When AlSbO$_4$ [P2/c] is calculated with r2SCAN+rVV10, the net moment is 0.0 μB per atom.
When CsKMnH6 [F-43m] is calculated with DFT-PBEsol, the net moment is 0.3 μB per atom.
We ran r2SCAN+rVV10 on Sr(SeCN)2 [C2/c] and found that its net moment is 0.0 μB per atom.
When Sb$_2$Se$_2$S [R$\bar{3}$m] is calculated with r2SCAN+rVV10, the net moment is 0.0 μB per atom.
We ran DFT-PBE on MgHfO$_3$ [R$\bar{3}$] and found that its net moment is 0.0 μB per atom.
When UCuPN [P4/nmm] is calculated with DFT (r2SCAN), the net moment is 0.3 μB per atom.
When CaNiPb [Pnma] is calculated with DFT (r2SCAN), the net moment is 0.0 μB per atom.
When Cs$_2$MnVO$_4$ [I$\bar{4}$] is calculated with r2SCAN+rVV10, the net moment is 0.5 μB per atom.
We ran DFT-PBE on ErPdGe [Pnma] (remark: 4f moments left out) and found that its net moment is 0.0 μB per atom.
We ran HSEsol on BaSrI4 [P212121] and found that its net moment is 0.0 μB per atom.
When NiAs-type CrTe is calculated with DFT-PBEsol, the net moment is 1.9 μB per atom. Experiment gives CrTe (P63/mmc) a saturation moment per atom of 1.2 μB (hexagonal pyrrhotite structure, 0 K).
When BaAg$_4$Sb$_2$ [Cmmm] is calculated with DFT-PBEsol, the net moment is 0.0 μB per atom.
We ran DFT (r2SCAN) on Li$_7$ONTe [Imma] and found that its net moment is 0.0 μB per atom.
We ran DFT (r2SCAN) on Cs$_2$AuRhO$_4$ [Amm2] and found that its net moment is 0.0 μB per atom.
We ran DFT (r2SCAN) on BaIrIn$_5$ [P4/mmm] and found that its net moment is 0.0 μB per atom.
We ran r2SCANh on KRhS$_2$ [R$\bar{3}$m] and found that its net moment is 0.0 μB per atom.
We ran DFT (r2SCAN) on AgScF$_6$ [P2$_1$/c] and found that its net moment is 0.0 μB per atom.
When C$_4$N$_4$S$_4$ [C2/m] is calculated with HSE06+D3, the net moment is 0.0 μB per atom.
We ran r2SCAN+rVV10 on Rb$_3$TbI$_6$ [C2] (remark: 4f moments left out) and found that its net moment is 0.0 μB per atom.
We ran HSEsol on RbKNaSb [P6$_3$mc] and found that its net moment is 0.0 μB per atom.
When TiReTc2 [Fm-3m] is calculated with DFT (r2SCAN), the net moment is 0.0 μB per atom.
We ran r2SCANh on AgCuS [Cmcm] and found that its net moment is 0.0 μB per atom.
We ran DFT (r2SCAN) on CaLuNi2Ge4 [Amm2] and found that its net moment is 0.0 μB per atom.
We ran DFT (r2SCAN) on FeBO$_3$ [P6$_3$22] and found that its net moment is 0.0 μB per atom.
When alpha-CsPbI3 [Pm-3m] is calculated with DFT (r2SCAN), the net moment is 0.0 μB per atom.
We ran DFT (r2SCAN) on Mg2ZnF6 [P321] and found that its net moment is 0.0 μB per atom.
When YTcGeSi [Cmcm] is calculated with DFT (r2SCAN) (remark: the magnetic order is undecided), the net moment is 0.1 μB per atom.
When ScZrSiP [Pmmn] is calculated with DFT (r2SCAN), the net moment is 0.0 μB per atom.
We ran DFT-PBEsol on the (11-20) surface of CoAg [P-6m2] (5.3 Å film) and found that its net moment is 0.9 μB per atom.
When Fe$_5$N$_4$ [R3m] is calculated with DFT (r2SCAN), the net moment is 0.0 μB per atom.
When Hf$_3$Zr$_3$NiTe$_2$ [Amm2] is calculated with DFT (r2SCAN), the net moment is 0.0 μB per atom.
We ran DFT (r2SCAN) on KNaPdTe$_2$ [Cmc2$_1$] and found that its net moment is 0.0 μB per atom.